Computed values

When iron monoaluminide (Pnma) is calculated with PBEsol, the conventional cell volume is 99.08 Å³ and the number of formula units Z is 4.
We ran PBEsol on NaC2N2Br (C2/m) and found that its conventional cell volume (Z = 2) is 219.5 Å³.
We ran r2SCAN on Tl2MgCl4 (Pbam) and found that its conventional cell volume (14 atoms) is 385.0 Å³.
When HgZn2S2Se (P3m1) is calculated with Stillinger-Weber (force field), the conventional cell volume (6 atoms) is 135.9 Å³.
When LaMg2In (F-43m) is calculated with r2SCAN, the conventional cell volume (16 atoms) is 419.5 Å³ and the volume per atom is 26.22 Å³.
When YVSi2 (Pmc2_1) is calculated with SevenNet-l3i5 (machine-learned potential), the conventional cell volume (8 atoms) is 143.3 Å³.
We ran LDA on NaInS2 (P3m1) and found that its conventional cell volume is 88.51 Å³ and its number of atoms in the cell is 4.
When OsSb2O7 (P2_1/c) is calculated with r2SCAN+rVV10, the conventional cell volume (80 atoms) is 894.4 Å³ and the volume per atom is 11.18 Å³.
When Ac2MnFeO6 (I4/m) is calculated with r2SCAN+U, the conventional cell volume is 253.6 Å³ and the number of formula units Z is 2.
When vanadium borate (R-3) is calculated with r2SCAN (remark: not the ground state), the conventional cell volume (hexagonal axes, 30 atoms) is 269.8 Å³.
We ran PBEsol on CdMg4S2Se3 (R3m) and found that its conventional cell volume (hexagonal axes) is 752.4 Å³ and its number of atoms in the cell is 30.
We ran PBEsol on MnFe6Ni (P4/mmm) and found that its conventional cell volume (8 atoms) is 87.25 Å³.
We ran r2SCAN on Li2BaSiS4 (I-42m) and found that its conventional cell volume is 352.3 Å³, its number of atoms in the cell is 16 and its volume per atom is 22.02 Å³.
We ran PBEsol on CsCl-type CaTl (Pm-3m) and found that its conventional cell volume is 55.89 Å³ and its number of atoms in the cell is 2.
When InAuAgSb (P3m1) is calculated with r2SCAN, the conventional cell volume (Z = 1) is 92.44 Å³.
When ordered Hg0.8Cd0.2S (R3m) is calculated with r2SCAN, the conventional cell volume (hexagonal axes, 30 atoms) is 777.3 Å³.
We ran HSE06 on metallic lead (I4/mmm) and found that its conventional cell volume (2 atoms) is 61.77 Å³ and its volume per atom is 30.88 Å³.
We ran CHGNet 0.3.0 (machine-learned potential) on Pt2Si (I4/mmm) (remark: doubtful) and found that its conventional cell volume (6 atoms) is 94.50 Å³.
We ran r2SCAN on YCuZnAs2 (P3m1) and found that its conventional cell volume (Z = 1) is 97.35 Å³.
When MgCoB (P4/nmm) is calculated with r2SCAN, the conventional cell volume is 69.24 Å³ and the number of atoms in the cell is 6.
When Mn6AlSb (P4/mmm) is calculated with r2SCAN, the conventional cell volume (Z = 1) is 122.8 Å³.
We ran PET-MAD-S 1.6 (machine-learned potential) on ordered Ta0.5Nb0.5N (P-6m2) and found that its conventional cell volume (4 atoms) is 43.25 Å³ and its volume per atom is 10.81 Å³.
When Si3CO8 (C2/m) is calculated with PBE, the conventional cell volume (Z = 2) is 192.0 Å³.
We ran PBEsol on LiCuFBr (P3m1) and found that its conventional cell volume is 69.49 Å³ and its number of atoms in the cell is 4.
We ran rev-vdW-DF2 on Sn2PtSe2S4 (Cm) and found that its conventional cell volume is 407.4 Å³, its number of formula units Z is 2 and its volume per atom is 22.63 Å³.
When La2ZrN3 (P-3m1) is calculated with PBEsol, the conventional cell volume is 92.49 Å³ and the number of formula units Z is 1.
When Ta2W2Ti (I4mm) is calculated with EAM (force field), the conventional cell volume (10 atoms) is 169.5 Å³.
We ran r2SCAN on hcp lanthanum (P6_3/mmc) and found that its conventional cell volume is 76.00 Å³ and its number of atoms in the cell is 2.
We ran GAM on LaCoGa5 (P4/mmm) and found that its conventional cell volume is 131.8 Å³ and its number of formula units Z is 1.
We ran r2SCAN on CaZnSi (P63/mmc) and found that its conventional cell volume (Z = 2) is 126.2 Å³ and its volume per atom is 21.04 Å³.
We ran HSE12s on SrZnSi (P6_3/mmc) and found that its conventional cell volume is 145.3 Å³ and its number of formula units Z is 2.
We ran r2SCAN+rVV10 on anti-K2NiF4-type Ca4P2O and found that its conventional cell volume is 299.8 Å³ and its number of atoms in the cell is 14.